KNpPuBr6 (P-31c) / r²SCAN+U / unsigned on-site spin magnetic moment (Np, w/ SOC) 3.73 μ_B / unsigned on-site spin magnetic moment (Pu, w/ SOC) 5.34 μ_B / total spin moment M_spin with spin–orbit coupling (SOC) 9.74 μB per formula unit
HfVIrAl (F-43m) / r²SCAN / unsigned on-site spin magnetic moment (V, w/ SOC) 2.42 μ_B / total spin moment M_spin with spin–orbit coupling (SOC) 3.00 μB per formula unit
LiMnNpS4 (C2/c) / r²SCAN / unsigned on-site spin magnetic moment (Mn, w/ SOC) 3.77 μ_B / unsigned on-site spin magnetic moment (Np, w/ SOC) 2.78 μ_B / total spin moment M_spin with spin–orbit coupling (SOC) 6.87 μB per formula unit
IrPd8 (I4/mmm) / r²SCAN / unsigned on-site spin magnetic moment (Ir, w/ SOC) 1.12 μ_B / unsigned on-site spin magnetic moment (Pd, w/ SOC) 0.37 μ_B / total spin moment M_spin with spin–orbit coupling (SOC) 3.93 μB per formula unit